First-principles data

formula	symmetry	method	result
CsKAs2P	Fmmm	r2SCAN+rVV10	E$_{hull}$ 19 meV per atom; cohesive energy 2.83 eV atom⁻¹; density 3.47 g/cm3
ordered K$_{1.5}$Li$_{0.5}$Se	Ibam, #72	r2SCAN+rVV10	E$_{hull}$ 59 meV per atom; cohesive energy 2.93 eV atom⁻¹; density 2.60 g/cm3
CaVSi4O11	Pna21	r2SCAN+U	E$_{hull}$ 59 meV per atom; density 2.42 g/cm3
LaSi$_2$P$_6$	Cmc2$_1$, #36	r2SCAN	E$_{hull}$ 0.0 meV per atom; cohesive energy 4.30 eV atom⁻¹; density 3.34 g/cm3
Mg$_2$CuRb$_3$Cl$_9$	C2/m, #12	r2SCAN+rVV10	E$_{hull}$ 32 meV per atom; cohesive energy 3.46 eV atom⁻¹; density 3.15 g/cm3
Cr$_2$SrBaO$_8$	R$\bar{3}$, #148	r2SCAN	E$_{hull}$ 47 meV per atom; cohesive energy 5.32 eV atom⁻¹; density 4.13 g/cm3
Rb3TaTe2Se2	Fmm2	r2SCAN+rVV10	E$_{hull}$ 29 meV per atom; cohesive energy 3.79 eV atom⁻¹; density 4.54 g/cm3; heat of formation with spin-orbit effects included -1.133 eV atom⁻¹
AgYCaSe$_3$	P2$_1$/m, #11	r2SCAN	E$_{hull}$ 39 meV per atom; cohesive energy 4.47 eV atom⁻¹; density 5.25 g/cm3